r2SCAN meta-GGA run on IrSiTa (Pnma) finished: cell volume (Z = 4) = 175.9 Å³
DFT-LDA run on CaF2 (Fm-3m) finished: unit cell volume (Z = 4) = 150.4 Å³
vdW-DF2 run on CuF₂O₂Sr₂ (I4/mmm) finished: unit cell volume = 214.6 Å³, number of atoms in the cell = 14
DFT-LDA run on Cu3Au-type Cu₃Pt finished: volume of the unit cell = 47.70 Å³, number of atoms in the cell = 4
DFT (PBEsol) run on Ni₇V (P6̄m2) finished: unit cell volume (8 atoms) = 84.41 Å³
SevenNet-0+D3(BJ) (machine-learned potential) run on ordered Ge₀.₅Si₀.₅O₂ (P2₁/c) finished: conventional cell volume (12 atoms) = 104.2 Å³, volume per atom = 8.686 Å³
HSE06 hybrid DFT run on La₂LuO₆Sc (P3m1) finished: cell volume V (Z = 1) = 142.2 Å³
optB88-vdW run on S₃TeZr₂ (P3m1) finished: volume of the unit cell = 150.7 Å³, number of formula units Z = 1
DFT (PBEsol) run on AlNb₆V (Cmmm) finished: volume of the conventional unit cell (Z = 2) = 267.5 Å³
DFT (PBEsol) run on ordered GaP₀.₇₅Sb₀.₂₅ (I4̄2m) finished: unit cell volume (16 atoms) = 351.2 Å³, volume per atom = 21.95 Å³
r2SCAN+rVV10 run on BeTe₈Zn₇ (F4̄3m) finished: unit cell volume = 1753 Å³, number of formula units Z = 4
optB88-vdW run on Ge₅Sn₃ (R3m) finished: conventional cell volume (hexagonal axes) = 691.1 Å³, number of formula units Z = 3